NiAg [Pmma, No. 51] by r2SCAN meta-GGA -> density of states within about 0.2 eV of the Fermi level 0.947 states/eV per atom, spin polarisation near the Fermi level -66.77 %, largest spin moment on one atom 0.551 μB
Hf2Si [I4/mcm, No. 140], biaxially strained by +2.4% in the (001) plane, cell otherwise fixed by BEEF-vdW -> density of states within about 0.2 eV of the Fermi level 0.375 states/eV per atom, energy relative to the unstrained cell 22.41 meV/atom, mean in-plane stress, positive in tension 7.703 GPa
Ti3PtN [Pm-3m, No. 221], constrained to the Cr3PtN lattice by OFR2 -> density of states within about 0.2 eV of the Fermi level 0.590 states/eV per atom
V3Al [P4/mmm, No. 123] by r2SCAN+rVV10 -> density of states within about 0.2 eV of the Fermi level 0.700 states/eV per atom, mean Fermi velocity 2.940 10⁵ m/s
MnAu5 [P-62m], +6.75% shear strain between [0001] and [1-100] by DFT (PBEsol) -> density of states within about 0.2 eV of the Fermi level 0.433 states/eV per atom, spin polarisation near the Fermi level -30.34 %, largest spin moment on one atom 4.061 μB, energy relative to the unstrained cell 7.965 meV/atom, shear stress 2.025 GPa
Sc2Co3Ga [R-3m, No. 166], +1% axial strain along [1-100] at fixed cross-section by HSE06 hybrid DFT -> density of states within about 0.2 eV of the Fermi level 0.457 states/eV per atom, energy relative to the unstrained cell 0.969 meV/atom, uniaxial stress, positive in tension 2.224 GPa
BaVO3 [Pm-3m, No. 221], [111] axis strained uniaxially by -1.5% by DFT-LDA -> density of states within about 0.2 eV of the Fermi level 0.328 states/eV per atom
TiV3 [P4/mmm, No. 123], constrained to the TiNb3 lattice by AM05+SOC -> density of states within about 0.2 eV of the Fermi level 2.315 states/eV per atom, largest spin moment on one atom 0.787 μB, largest orbital moment on one atom, in size 0.016 μB
In2Bi3Sb [P-6m2, No. 187], -4.5% axial strain along [0001] at fixed cross-section by DFT (PBEsol) (remark: doubtful: the k-mesh, or the interpolation on it, may be too coarse) -> density of states within about 0.2 eV of the Fermi level 0.463 states/eV per atom, energy relative to the unstrained cell 23.59 meV/atom, uniaxial stress, positive in tension -6.708 GPa
YbNiIn2 [Cmcm, No. 63], -3% axial strain along [010] at fixed cross-section by DFT (PBEsol) -> density of states within about 0.2 eV of the Fermi level 1.979 states/eV per atom, energy relative to the unstrained cell 6.197 meV/atom, uniaxial stress, positive in tension -3.609 GPa
Mn2Ga2Se5, two-dimensional crystal, bilayer, 180° twist, Se above subsurface Se by r2SCAN meta-GGA -> density of states within about 0.2 eV of the Fermi level 0.055 states/eV per atom, largest spin moment on one atom 4.526 μB
Mg2PdAl [P4/mmm, No. 123], [100] axis strained uniaxially by -1.2% by DFT-LDA -> density of states within about 0.2 eV of the Fermi level 0.349 states/eV per atom, mean Fermi velocity 9.056 10⁵ m/s, energy relative to the unstrained cell 0.441 meV/atom, uniaxial stress, positive in tension -0.484 GPa
AgCoP [F-43m, No. 216] by DFT (PBEsol) -> density of states within about 0.2 eV of the Fermi level 0.943 states/eV per atom, mean Fermi velocity 3.916 10⁵ m/s, spin polarisation near the Fermi level -3.70 %, shear modulus (Hill average) 27.73 GPa, Young's modulus (Hill average) 78.38 GPa, elastic constant C11 201.8 GPa
ZrTiPdIn [P4mm, No. 99] by HSEsol -> density of states within about 0.2 eV of the Fermi level 0.729 states/eV per atom
MoReS3Se [P3m1], at 6 GPa by r2SCAN meta-GGA (remark: doubtful: the average over energy may be far from the value at the Fermi level itself, and can even change the other way) -> density of states within about 0.2 eV of the Fermi level 0.423 states/eV per atom
YAuAgMg [F-43m, No. 216] by DFT-LDA -> density of states within about 0.2 eV of the Fermi level 0.654 states/eV per atom, mean Fermi velocity 5.813 10⁵ m/s
VIr7 [Fm-3m, No. 225] by rSCAN -> density of states within about 0.2 eV of the Fermi level 0.743 states/eV per atom
CdAu2Al [P4/mmm, No. 123] by HISS+SOC -> density of states within about 0.2 eV of the Fermi level 0.227 states/eV per atom, mean Fermi velocity 12.64 10⁵ m/s
ZrCo2P2 [I4/mmm] by WC -> density of states within about 0.2 eV of the Fermi level 0.486 states/eV per atom, spin polarisation near the Fermi level 2.09 %, largest spin moment on one atom 0.471 μB, magnetocrystalline anisotropy (positive for an easy axis) 0.027 meV/atom, magnetocrystalline anisotropy per volume (positive for an easy axis) 0.347 MJ/m³, orbital moment of the most magnetic element 0.021 μB
SrAuAs [I41md], (100) surface, 8.8 Å film by PBEsol+D3(BJ) -> density of states within about 0.2 eV of the Fermi level 0.340 states/eV per atom
TaPd6Sb [P4/mmm, No. 123] by WC -> density of states within about 0.2 eV of the Fermi level 0.585 states/eV per atom
Sc2RuIn [P4/mmm, No. 123] by HSE06 hybrid DFT -> density of states within about 0.2 eV of the Fermi level 0.248 states/eV per atom, mean Fermi velocity 7.326 10⁵ m/s
BaAl2Si2 [I4/mmm, No. 139], (101) surface plane, film thickness 12.0 Å by HSE06 hybrid DFT -> density of states within about 0.2 eV of the Fermi level 0.300 states/eV per atom
1T-PdS2 by DFT-LDA -> density of states within about 0.2 eV of the Fermi level 0.338 states/eV per atom, mean Fermi velocity 4.959 10⁵ m/s
Au2GaSb [I-42d, No. 122], (110) surface plane, film thickness 9.6 Å by rMS-RPBEl -> density of states within about 0.2 eV of the Fermi level 0.435 states/eV per atom
TiW2Al5 [P4/mmm, No. 123] by LAK -> density of states within about 0.2 eV of the Fermi level 0.496 states/eV per atom
MnNi6Cu [P4/mmm] by OFR2 -> density of states within about 0.2 eV of the Fermi level 0.939 states/eV per atom, spin polarisation near the Fermi level -45.25 %, largest spin moment on one atom 3.377 μB
TmNi2P2 [I4/mmm, No. 139], (100) surface plane, film thickness 3.8 Å by DFT (PBEsol) -> density of states within about 0.2 eV of the Fermi level 2.103 states/eV per atom, spin polarisation near the Fermi level -78.55 %, largest spin moment on one atom 1.282 μB
SrScHfPt2 [I-4m2, No. 119] by rev-vdW-DF2 -> density of states within about 0.2 eV of the Fermi level 0.878 states/eV per atom
MoV [Pm-3m] by DFT (PBEsol) -> density of states within about 0.2 eV of the Fermi level 0.657 states/eV per atom, mean Fermi velocity 6.909 10⁵ m/s
Sc4Te3Se [Cmmm], -2.4% uniaxial strain along [100] by DFT-LDA -> density of states within about 0.2 eV of the Fermi level 0.644 states/eV per atom
Ba2AuCu [Fm-3m, No. 225], (110) surface plane, film thickness 5.5 Å by v2-sregTM (remark: doubtful) -> density of states within about 0.2 eV of the Fermi level 0.982 states/eV per atom